DFT results

Q: What does r2SCAN+rVV10 give for Ca3In2P4 (space group Pnnm)?
A: The theoretical density is 3.69 g/cc, the energy above the convex hull of competing phases is -10 meV atom⁻¹ and the atomisation energy per atom is 3.92 eV per atom.

Task: estimate the DFT (r2SCAN) result for Co2TiGe (space group Fm-3m).
Answer: theoretical density 8.10 g/cc, energy above the convex hull of competing phases -50 meV atom⁻¹, atomisation energy per atom 5.01 eV per atom and electronic density of states at the Fermi level N(EF) 0.20 per eV per atom

Task: estimate the r2SCAN+U result for beta-MnO2 (space group P42/mnm).
Answer: theoretical density 5.21 g/cc
In experiments on MnO2 (P42/mnm), the density is 5 g/cm³ (pyrolusite (beta, rutile type), approximate value).

Task: estimate the r2SCAN+rVV10 result for K2Cr2HAsO10 (space group P3_1).
Answer: theoretical density 2.90 g/cc, energy above the convex hull of competing phases 14 meV atom⁻¹ and atomisation energy per atom 4.49 eV per atom